formula & space group & method & remark & total magnetic moment [μB per formula unit] \\
\hline
MnTh6Cl15 & No. 229 & r²SCAN+rVV10 & - & 0.00 \\
TbThSe2 & R-3m & DFT-PBEsol & 4f moments left out & 0.00 \\
Sr2PbMnO6 & P21/c & r²SCAN+U & - & 3.0 \\
Hg6Tl2Te & C2/c & r²SCAN+rVV10 & - & 0.00 \\
Cr6GaBi & P-6m2 & r²SCAN+rVV10 & another spin order may be lower & 1.68 \\
matlockite-type lead bromofluoride & - & r²SCAN+rVV10 & - & 0.00 \\
Ca3B2C4N4 & No. 12 & r²SCAN+rVV10 & - & 0.00 \\
DyCuPb & No. 129 & DFT-r2SCAN & another spin order may be lower & 4.94 \\
Fe6SiP2 & No. 189 & DFT-r2SCAN & - & 12.35 \\
MgMoF6 & C2/m & r²SCAN+D3(BJ) & other calculations of this phase find no net moment & 2.0 \\
FeB-type MnB & Pnma & LDA (VWN) & - & 1.63 \\
Cr4RuRh & F-43m & DFT-r2SCAN & - & 0.00 \\
FeCoNi & No. 156 & DFT-r2SCAN & another spin order may be lower & 5.34 \\
CsRb3Se2 & No. 26 & r²SCAN+rVV10 & - & 0.00 \\
Co3AsO8 & No. 166 & DFT-r2SCAN & another spin order may be lower & 2.00 \\
Co2Mn & No. 140 & vdW-DF-C09 & another spin order may be lower & 2.36 \\
GaAlSnTe & No. 9 & r²SCAN+rVV10 & - & 0.00 \\
Ta5Ga3 & No. 140 & DFT-r2SCAN & - & 0.00 \\
MnFe2Pt2Ni7 & Pmm2 & DFT-r2SCAN & another spin order may be lower & 16.20 \\
RbMnSb & No. 129 & r²SCAN+rVV10 & - & 0.00 \\
Fe3Rh2PtNi2 & No. 8 & DFT-r2SCAN & another spin order may be lower & 12.84 \\
LiBeP & No. 129 & DFT-r2SCAN & - & 0.00 \\
manganese aluminum & No. 123 & revTPSS & other calculations of this phase find no net moment & 2.33 \\
TaNbMn2Ru4 & R-3m & DFT-PBE & another spin order may be lower & 8.14 \\
Fe6PtO8 & No. 12 & DFT-r2SCAN & - & 0.00 \\
Li7Ba2Au & I4/mmm & r²SCAN+rVV10 & - & 0.07 \\
anti-CdI2-type disilver fluoride & - & DFT-r2SCAN & - & 0.00 \\
CuZn4O5 & No. 119 & DFT-PBEsol & another spin order may be lower & 0.96 \\
NiCoRuO4 & Imma & r²SCAN+U & - & 3.00 \\
Ag3GaBr4 & No. 221 & r²SCAN+rVV10 & - & 0.00 \\
calcium chromate & No. 88 & DFT-r2SCAN & - & 0.00 \\
BaCoBi2 & No. 63 & DFT-r2SCAN & another spin order may be lower & 0.99 \\